Simulation summary

| Formula | Space group | Case | Method | Remark | Result |
|---|---|---|---|---|---|
| BiMn2O5 | Pbam, orthorhombic | temperature: 300 | r2SCAN+U | without scattering by spins | largest principal value of the r2SCAN+U BTE lattice thermal conductivity tensor at 300 K 6.30 W/(m K); κl,avg (300 K, isotopically pure, BTE, r²SCAN+U) 5.57 W/(m K); κph,a (300 K, r2SCAN+U BTE) 4.67 W/(m K); lattice contribution to the thermal conductivity along b at 300 K (Peierls–Boltzmann equation, r2SCAN with a Hubbard U correction) 5.64 W/(m K); lattice thermal conductivity along the c axis at 300 K (BTE, r2SCAN+U) 6.30 W/(m K) |
| BaCu6O4 | Pnna, orthorhombic | temperature: 300 | r2SCAN+U | - | largest principal value of the r2SCAN+U BTE lattice thermal conductivity tensor at 300 K 1.11 W/(m K); κl,avg (300 K, isotopically pure, BTE, r²SCAN+U) 0.97 W/(m K); relative weight of four-phonon processes in the scattering of heat-conducting phonons at 300 K (r2SCAN+U Boltzmann transport) 16.6 %; phonon mean free path at 50% cumulative lattice thermal conductivity at 300 K (BTE, r2SCAN+U) 14.4 nm; κph,a (300 K, r2SCAN+U BTE) 0.77 W/(m K); lattice contribution to the thermal conductivity along b at 300 K (Peierls–Boltzmann equation, r2SCAN with a Hubbard U correction) 1.11 W/(m K) |
| Mg7NiO8 | P4/mmm, tetragonal | temperature: 300, grain: 20 | r2SCAN+U | without scattering by spins | largest principal value of the r2SCAN+U BTE lattice thermal conductivity tensor at 300 K 36.28 W/(m K); κl,avg (300 K, isotopically pure, BTE, r²SCAN+U) 35.46 W/(m K); κph,a (300 K, r2SCAN+U BTE) 36.28 W/(m K); lattice contribution to the thermal conductivity along b at 300 K (Peierls–Boltzmann equation, r2SCAN with a Hubbard U correction) 36.28 W/(m K); lattice thermal conductivity along the c axis at 300 K (BTE, r2SCAN+U) 26.38 W/(m K) |
| MgNiO2 | R-3m, rhombohedral | temperature: 300 | r2SCAN+U | without scattering by spins | largest principal value of the r2SCAN+U BTE lattice thermal conductivity tensor at 300 K 27.34 W/(m K); κl,avg (300 K, isotopically pure, BTE, r²SCAN+U) 27.35 W/(m K); κph,a (300 K, r2SCAN+U BTE) 27.34 W/(m K); lattice contribution to the thermal conductivity along b at 300 K (Peierls–Boltzmann equation, r2SCAN with a Hubbard U correction) 27.34 W/(m K); lattice thermal conductivity along the c axis at 300 K (BTE, r2SCAN+U) 22.66 W/(m K) |